InGa5As5Sb in P3m1, #156
functional: DFT (LDA)
unit-cell volume (12 atoms): 287.1 Å³

Th4Os3 in I-43d, #220
functional: DFT-r2SCAN
cell volume V (28 atoms): 692.7 Å³

L12 ZrIr3 in Pm-3m, #221
functional: r2SCAN+rVV10
unit cell volume (4 atoms): 61.32 Å³

orthorhombic palladium monosilicide
functional: DFT-r2SCAN
unit cell volume: 118.1 Å³
number of atoms in the cell: 8

NbAl2 in P2/m
functional: DFT-PBEsol
conventional cell volume: 97.92 Å³
number of formula units Z: 2

Pd2CuIn in I4/mmm, #139
functional: SevenNet-0 (machine-learned potential)
cell volume: 125.4 Å³
number of atoms in the cell: 8

CaMoF6 in Fm-3m, #225
functional: SevenNet-0 (machine-learned potential)
unit cell volume: 623.3 Å³
number of formula units Z: 4
volume per atom: 19.48 Å³

Ni6IrAl6Si2 in R-3m, #166
functional: DFT-r2SCAN
unit cell volume (hexagonal axes, 45 atoms): 556.6 Å³

HfTa3Si2 in Fmm2, #42
functional: DFT-r2SCAN
unit-cell volume: 396.7 Å³
number of atoms in the cell: 24
volume per atom: 16.53 Å³

Mg4Ce2PtCu in Amm2, #38
functional: DFT-PBEsol
unit cell volume: 346.0 Å³
number of atoms in the cell: 16
volume per atom: 21.62 Å³

Gd2Sb in I4/mmm, #139
functional: DFT-PBE
unit cell volume (Z = 4): 350.5 Å³

Fe3Ge in Pm-3n, #223
functional: mBEEF
unit-cell volume: 97.08 Å³
number of formula units Z: 2
volume per atom: 12.13 Å³

Y6Si2PSe3 in C2/m, #12
functional: DFT-r2SCAN
volume of the unit cell: 586.1 Å³
number of atoms in the cell: 24
volume per atom: 24.42 Å³

HgAt2 in Cmc21
functional: PET-MAD-S 1.6+D3(BJ) (machine-learned potential)
remark: doubtful: it relaxed to a cell whose proportions differ from the given one's by over 8%
volume of the conventional unit cell: 515.8 Å³
number of formula units Z: 4

alpha-MgH2 in P42/mnm
functional: DFT (LDA)
conventional cell volume: 58.34 Å³
number of atoms in the cell: 6
volume per atom: 9.723 Å³

KBiHfTiO6 in F-43m
functional: MACE-MPA-0 (machine-learned potential)
cell volume (40 atoms): 521.0 Å³